First-principles data

Crystal; Symmetry; Method; Remark; Result
Ca2ZnN2(001) [I4/mmm] covered by ZnTe(110) [F-43m]; -; r2SCAN+rVV10; -; "work of separation 0.566 J/m²; minimum distance across the interface d_min 1.97 Å; interface dipole barrier 2.40 eV"
InGa2P3; C2/m; r2SCAN+D4; -; E_form -0.31 eV atom⁻¹
YPd2; Fd-3m, No. 227; r²SCAN; -; theoretical band gap Eg 0.00 eV
HoPaN2Se; I4mm, No. 107; r²SCAN; -; "m* of holes parallel to the (001) plane 0.58 m_0; hole mass parallel to the c-axis 1.1 m_0"
Zn2Si2As3P; C2, No. 5; HSE06+SOC; -; intrinsic S at T = 900 K (DOS scattering model) 42 μV/K
Ag2AsPSe4; P1, No. 1; r²SCAN; signs depend on the cell's orientation; "second-harmonic generation coefficient d22 48.9 pm/V; second-harmonic generation coefficient d14 37.1 pm/V; second-harmonic generation coefficient d11 35.5 pm/V; second-harmonic generation coefficient d31 -28.9 pm/V; second-harmonic generation coefficient d33 23.6 pm/V; second-harmonic generation coefficient d13 22.3 pm/V"
Zr2Pt2GaBi; I-42d, No. 122; r²SCAN; -; energy separation ΔE to the next valence band 0.00 eV
Ba2MgPd4Ge3; P-4m2; r²SCAN; -; density of states at the Fermi level 0.58 per eV per atom